Calculated properties

1. Ta6NbMo5 (space group Immm): r²SCAN+rVV10 conventional cell volume 401.2 Å³, number of atoms in the cell 24, volume per atom 16.72 Å³
2. orthorhombic PdSe₂ (space group Pbca, orthorhombic): PBE unit cell volume (Z = 4) 298.8 Å³
3. 2H-SiC (space group P63mc): r2SCAN unit cell volume (Z = 2) 41.32 Å³
4. intermetallic ScTiIr (space group P6̄2m, hexagonal): PET-MAD-S 1.6 (machine-learned potential) unit cell volume (Z = 3) 162.1 Å³
5. Ag₂Ca₂F₂SeTe (space group P4mm, tetragonal): HSE06 unit cell volume (8 atoms) 158.3 Å³, volume per atom 19.79 Å³
6. rhombohedral CsGeBr3 (space group R3m): HSE06+D3 unit cell volume (hexagonal axes, 15 atoms) 511.1 Å³, volume per atom 34.07 Å³
7. intermetallic MoRu₂ (space group C2/m, monoclinic): r2SCAN unit cell volume 170.4 Å³, number of atoms in the cell 12, volume per atom 14.20 Å³
8. intermetallic La₆CoSn₂ (space group P6̄2m, hexagonal): PBEsol unit cell volume 261.2 Å³, number of atoms in the cell 9
9. frankdicksonite (BaF₂): WC conventional cell volume 233.2 Å³, number of atoms in the cell 12, volume per atom 19.44 Å³
10. Rb2HgO2 (space group I4/mmm): r2SCAN unit cell volume 244.8 Å³, number of formula units Z 2
11. intermetallic Zr₃Ru₂Au (space group P4/mmm, tetragonal): r2SCAN conventional cell volume 109.3 Å³, number of atoms in the cell 6, volume per atom 18.22 Å³
12. KSr2GdS4 (space group I4/mmm): r2SCAN cell volume 426.7 Å³, number of formula units Z 2
13. magnesium cobalt gold boride MgCoAu₂B (space group P4/mmm, tetragonal): BEEF-vdW unit cell volume (Z = 1) 75.61 Å³, volume per atom 15.12 Å³
14. calcium copper iridium oxide CaCu₃Ir₄O₁₂ (space group Im3̄, cubic): r2SCAN cell volume V (Z = 2) 414.8 Å³
15. sodium aluminum tantalum oxide NaAl₂TaO₆ (space group R3̄, rhombohedral): N12 unit cell volume (hexagonal axes) 322.8 Å³, number of atoms in the cell 30
16. lithium iodide LiI (space group P3̄m1, trigonal): rVV10 cell volume 127.7 Å³, number of atoms in the cell 4